ZnBi2TiO6 in R3, no. 146 | r2SCAN | volume of the unit cell (hexagonal axes, 30 atoms) 383.2 Å³
CaHg3Cd3O6(OH)Cl in C2/m, no. 12 | r²SCAN+rVV10 | unit cell volume (Z = 4) 990.7 Å³ | volume per atom 15.48 Å³
AsF3 in P31c | r²SCAN+D4 | cell volume V 282.7 Å³ | number of atoms in the cell 16
ZrSi3O8 in C222 | SevenNet-l3i5+D3(BJ) (machine-learned potential) | unit cell volume 240.9 Å³ | number of formula units Z 2
cesium hexafluoroniobate(V) (CsNbF6) in R-3, no. 148 | SevenNet-0+D3(BJ) (machine-learned potential) | unit cell volume (hexagonal axes, 24 atoms) 441.9 Å³
Ga5Al2As4Sb3 in R3m, no. 160 | SOGGA11 | unit cell volume (hexagonal axes, 42 atoms) 1068 Å³
CuAgB2F10 in P4, no. 75 | PBEsol | volume of the conventional unit cell 167.3 Å³ | number of atoms in the cell 14 | volume per atom 11.95 Å³
Ta2O5 in Cmmm | LDA | unit cell volume (14 atoms) 187.8 Å³
Fe14O15 in P-1, no. 2 | r²SCAN+U | unit-cell volume (29 atoms) 300.1 Å³ | volume per atom 10.35 Å³
YCoHfN3 in Pmmn, no. 59 | r2SCAN | volume of the unit cell 273.8 Å³ | number of atoms in the cell 24
Ba4MgIr3O12 in R-3m | r2SCAN | cell volume (hexagonal axes, 60 atoms) 831.6 Å³
bismuth sesquioxide (Bi2O3) in Pccn, no. 56 | HSE06 | volume of the unit cell 384.0 Å³ | number of formula units Z 4
Gd2NBr2 in R-3m, no. 166 | r²SCAN+rVV10 | cell volume V (hexagonal axes) 344.8 Å³ | number of atoms in the cell 15
Sr2AgSb in Fm-3m | PET-OMat-S (machine-learned potential) | unit-cell volume (16 atoms) 509.7 Å³ | volume per atom 31.86 Å³
ScAg2 in I4/mmm, no. 139 | PBE | unit cell volume (6 atoms) 113.8 Å³
ZrCu4Sn in F-43m, no. 216 | MACE-MPA-0 (machine-learned potential) | volume of the conventional unit cell (Z = 4) 359.3 Å³
Zn2YNbO6 in Cc, no. 9 | r2SCAN | unit cell volume (Z = 4) 519.8 Å³ | volume per atom 13.00 Å³
Nb4Ge3 in P2/m | r2SCAN | unit cell volume 581.7 Å³ | number of atoms in the cell 35
Si4C3Ge in Pmm2, no. 25 | PBEsol | volume of the unit cell 97.93 Å³ | number of atoms in the cell 8 | volume per atom 12.24 Å³
Ca3La2Ag3InF18 in P3 | PBE0 | unit-cell volume (Z = 1) 363.7 Å³ | volume per atom 13.47 Å³
CdHg3S4 in P-43m, no. 215 | HSE06 | unit cell volume 206.8 Å³ | number of formula units Z 1
SiTeS in I212121 | SevenNet-l3i5 (machine-learned potential) | volume of the unit cell 353.3 Å³ | number of formula units Z 4 | volume per atom 29.45 Å³
NiPt in Pm-3m, no. 221 | PBEsol | cell volume V (Z = 1) 25.47 Å³
In3Sn3GaBi in Pmm2, no. 25 | PBEsol | cell volume V 205.2 Å³ | number of atoms in the cell 8 | volume per atom 25.65 Å³